{"formula": "triclinic PdSi₄P₄", "sg": "P1", "case": "at a temperature of 600 K", "xc": "r²SCAN", "cubic anharmonicity of the forces at classical thermal amplitudes as a percentage of the harmonic term": 22, "percentage of the inverse lifetime of heat-carrying phonons due to four-phonon collisions": 7, "percent of lattice heat conduction due to interband phonon tunneling": 3}
{"formula": "orthorhombic perovskite potassium metaniobate", "experiment": "electronic permittivity = 4.69", "xc": "r²SCAN", "average electronic contribution to the dielectric constant": 4.89}
{"formula": "PbCuAsS3", "sg": "Pmn21", "xc": "r2SCAN shifted to the HSE06 gap with spin–orbit coupling", "refractive index in the long-wavelength limit": 2.89, "clamped-ion dielectric permittivity ε(∞)": 8.33, "refractive index at 589 nm": 3.41, "birefringence in the long-wavelength limit": 0.049, "optical anisotropy Δn (589 nm)": 0.176, "direct optical absorption onset E_onset at 1 μm⁻¹ [eV]": 1.87}
{"formula": "trigonal Y₃SeS₂", "sg": "P3̄m1", "xc": "PET-OMAD-S (machine-learned potential)", "remark": "without LO-TO splitting", "highest Γ-point phonon frequency [1/cm]": 297}
{"formula": "orthorhombic FeSeS", "sg": "Pmn2₁", "xc": "r²SCAN", "C11 [GPa]": 273, "C12 [GPa]": 91.2, "C13 [GPa]": 38.1, "C22 [GPa]": 278, "C23 [GPa]": 39.6, "C33 [GPa]": 355}
{"formula": "cubic CrFe₄Ni", "sg": "F4̄3m", "xc": "r²SCAN", "remark": "without LO-TO splitting", "highest Γ-point phonon frequency [1/cm]": 434}
{"formula": "monoclinic La₃Co₂Ga₃", "sg": "C2/m", "xc": "PBEsol", "cell volume per atom [Å³ per atom]": 21.0}
{"formula": "BePb4SSe4", "sg": "I4/m", "xc": "rSCAN", "remark": "doubtful: it includes the strain energy of another functional's geometry", "ΔE_f [eV atom⁻¹]": -0.55}
{"formula": "trigonal Bi₄InTe₇", "sg": "P3̄m1", "xc": "r2SCAN+rVV10", "bare Drude plasma energy [eV]": 1.13, "lowest principal unscreened plasma frequency [eV]": 0.77, "lowest volume plasmon energy E_p [eV]": 16.19, "onset of interband transitions [eV]": 0.65, "solar absorptance α_s (opaque) [%]": 40, "daylight transmission at 10 nm thickness [%]": 8}
{"formula": "triclinic NaDyF₄", "sg": "P1", "xc": "HSE06", "remark": "4f levels left out", "theoretical VBM–CBM gap [eV]": 9.71}
{"formula": "monoclinic MgP₂O₆ (magnesium metaphosphate)", "sg": "C2/c", "case": "carbon substituting for oxygen, 8f (0.08, 0.11, 0.15)", "xc": "r2SCAN with HSE06 band edges", "E(−2/−1) - E_VBM [eV]": 5.71, "E_CBM - E(−2/−1) [eV]": 2.03}
{"formula": "tetragonal TaW₂Mo₂", "sg": "I4/mmm", "case": "(110) face", "xc": "r²SCAN", "surface energy γ [J/m2]": 3.24}
{"formula": "triclinic C₁₅H₁₇AgN₂O₂S", "sg": "P1̄", "xc": "HSE06", "theoretical direct gap E_g^dir [eV]": 4.11, "theoretical electronic band gap E_g with SOC included [eV]": 3.99}
{"formula": "triclinic C₁₃H₁₄ClN₅", "sg": "P1̄", "xc": "r2SCAN+rVV10", "V_zz(Cl) [×10²¹ V/m²]": 34.8, "EFG asymmetry parameter η at the Cl site": 0.10, "magnitude of C_Q(Cl) [MHz]": 68.7, "highest-frequency Cl NQR line [MHz]": 34.4}
{"formula": "monoclinic Ca₂ZnMoO₆", "sg": "P2₁/c", "case": "at a temperature of 600 K", "xc": "r²SCAN", "κ_L [W/mK]": 2.1, "isotopically pure κ_ph [W/mK]": 2.1, "polycrystalline lattice thermal conductivity (100 nm grain size) [W/mK]": 1.9, "lattice component of thermal diffusivity [mm²/s]": 0.62, "volumetric heat capacity at constant volume [MJ/(m³ K)]": 3.35, "specific-heat-weighted anharmonic phonon linewidth in percent of frequency": 7.8}
{"formula": "cubic CsCl(110)/cubic NaF(100) heterostructure", "xc": "r2SCAN+rVV10 with HSE06 band edges", "E_v(CsCl) - E_v(NaF) [eV]": 2.11, "E_c(CsCl) - E_c(NaF) [eV]": -0.13}
{"formula": "monoclinic Na₂In₂SnSe₆", "sg": "C2/m", "xc": "r2SCAN+rVV10", "magnitude of C_Q(In) [MHz]": 31.5, "highest-frequency In NQR line [MHz]": 5.26, "V_zz(Sn) [×10²¹ V/m²]": -5.07, "EFG asymmetry parameter η at the Sn site": 0.03}
{"formula": "orthorhombic Pd₅Al₂", "sg": "Ibam", "xc": "r²SCAN", "ρ [g cm⁻³]": 9.44, "energy above the convex hull of competing phases [meV atom⁻¹]": 36, "atomisation energy per atom [eV atom⁻¹]": 4.65, "density of states at the Fermi level [per eV per atom]": 0.32}
{"formula": "monoclinic Fe₈Co₂Ge", "sg": "C2/m", "xc": "r²SCAN", "ΔE_f [eV atom⁻¹]": -0.10}
{"formula": "trigonal TiAgB", "sg": "P3̄m1", "case": "(0001) face, slab: large", "xc": "BEEF-vdW, on RPBE's structures", "ΔE_CO* (BEEF-vdW) [eV]": -0.28}
{"formula": "Ba3SrAu", "sg": "Cm", "xc": "r²SCAN", "magnetization [T]": 0.012, "degree of spin polarisation at the Fermi energy [%]": 10}
{"formula": "rhombohedral Ni₃Au₃Te₈", "sg": "R3̄m", "xc": "r2SCAN+rVV10", "cell volume per atom [Å³ per atom]": 24.7}
{"formula": "monoclinic CsRbK₂O₄", "sg": "C2", "xc": "r2SCANh", "theoretical VBM–CBM gap [eV]": 3.46}
{"formula": "triclinic MoH₅C₉O₃F₃", "sg": "P1", "xc": "r2SCAN+rVV10", "E_hull [meV atom⁻¹]": 400, "atomisation energy per atom [eV atom⁻¹]": 5.24, "ρ [g cm⁻³]": 2.16}